Within AK13, Na2Li2CaP2 (R-3m) (remark: doubtful) is found to have a hole mass (harmonic mean over directions) of 0.695 m_e.
Holes in tetragonal Ba₂CuO₄Sc (P4/mmm, tetragonal) was studied in r²SCAN + SOC, where its Seebeck coefficient at 600 K (doping 1e+18 per cm³) equals 842 μV/K, its Seebeck coefficient at 600 K (doping 1e+19 per cm³) equals 644 μV/K, its Seebeck coefficient at 600 K (doping 1e+20 per cm³) equals 446 μV/K and its Seebeck coefficient at 600 K (doping 1e+21 per cm³) equals 252 μV/K.
F on S's site in CaB4S7 (Pmn21) (site 4b at 0.12 0.33 0.47) was studied in r²SCAN with HSE06 band edges, where its zero phonon line (hole capture at charge 0) equals 2.79 eV, its relaxation energy (hole capture at charge 0) equals 1.13 eV, its mean phonon energy (hole capture at charge 0) equals 43 meV, its classical barrier to nonradiative capture (hole capture at charge 0) equals 0.62 eV, its emission peak if radiative (hole capture at charge 0) equals 1.67 eV and its emission width at 300 K (hole capture at charge 0) equals 0.63 eV.
Within r²SCAN+rVV10, monoclinic BiSc₃Te₆ (C2/m, monoclinic) is found to have a density of 5.88 g/cm³, an energy above competing phases of 40 meV/atom and a cohesive energy of 4.13 eV/atom.
Within r²SCAN+rVV10, monoclinic Cl₈Na₂PaPb (P2/m, monoclinic) is found to have a mean Bader charge (Na) of 0.89 e, a mean Bader charge (Pb) of 1.36 e, a mean Bader charge (Pa) of 2.51 e and a mean Bader charge (Cl) of -0.70 e.
The O self-interstitial in Ruddlesden–Popper Ba₃O₇Sn₂ was studied in r²SCAN with HSE06 band edges (remark: further charges may be stable), where its unpaired electrons (charge +1) equals 1, its unpaired electrons (charge 0) equals 0.00 and its unpaired electrons (charge -2) equals 0.00.
Within r²SCAN+rVV10, monoclinic S₂TeZr (P2₁/m, monoclinic) (T = 600 K) is found to have a lattice thermal conductivity of 3.1 W/(m K), an isotopically pure lattice thermal conductivity of 3.2 W/(m K), a lattice thermal conductivity in 100 nm grains of 2.3 W/(m K), a lattice thermal diffusivity of 1.8 mm²/s, an isochoric heat capacity of 1.74 MJ/(m³ K) and a heat capacity weighted anharmonic linewidth percent of frequency of 3.2.
Within r²SCAN+U, ZnCr2GeO6 (R3) is found to have a field gradient Vzz (Zn) of 5.91 ×10²¹ V/m², a field gradient's asymmetry (Zn) of 0.00, a quadrupole coupling size (Zn) of 17.4 MHz, a highest NQR line (Zn) of 5.23 MHz, a field gradient Vzz (Ge) of 2.52 ×10²¹ V/m² and a field gradient's asymmetry (Ge) of 0.00.
Ba3SrSi2 (Pmc21) was studied in HSE06 + SOC, where its undoped Seebeck coefficient (a, 600 K) equals -42 μV/K, its undoped Seebeck coefficient (a, 900 K) equals -80 μV/K and its undoped Seebeck coefficient (b, 300 K) equals -145 μV/K.
hexagonal AlInO₃ (P6₃/mmc, hexagonal) was studied in Boltzmann equation in r²SCAN, where its share of the lattice thermal conductivity that is tunnelling between modes at 300 K by the Boltzmann equation in r2SCAN equals 0.96 %, its ratio of the best direction's lattice thermal conductivity to the worst's at 300 K by the Boltzmann equation in r2SCAN equals 1.15, its lattice thermal conductivity in its worst direction at 300 K by the Boltzmann equation in r2SCAN equals 26.21 W/(m K), its mean width of the phonons, as a share of their frequency, at 300 K by the Boltzmann equation in r2SCAN equals 1.04 % and its mean lattice thermal conductivity in r2SCAN at 300 K equals 28.8 W/(m K).
orthorhombic AgAlS₄Sb (Imma, orthorhombic) was studied in r²SCAN, where its states at Fermi level with spin-orbit coupling equals 0.31 per eV per atom.
Within r²SCAN, Tb3Mn3Ga2Si (P-62m) is found to have a resistivity times mean free path along worst axis of 108 ×10⁻¹⁶ Ω m².
Within r²SCAN, hexagonal As₃SZr₅ (P6₃/mcm, hexagonal) is found to have a width of hyperbolic range of 0.00 eV and a mean interband ε2 from 800 to 2500 nm of 39.
Within r²SCAN+rVV10, Ba8As3PCl4 (R-3m) is found to have an energy above hull of 1 meV/atom, a cohesive energy of 4.26 eV/atom and a density of 4.36 g/cm³.
Within HSE, hexagonal B₂Rh₃Sc (P6/mmm, hexagonal) (+1.5% shear deformation between [0001] and [11̄00]) is found to have a lowest optical phonon at the zone centre (negative if imaginary) of -26.86 cm⁻¹.
Within PET-OMat-S (machine-learned potential), Sc3Pd2Mg (P4/mmm) is found to have a lowest optical phonon at the zone centre (negative if imaginary) of 76.49 cm⁻¹.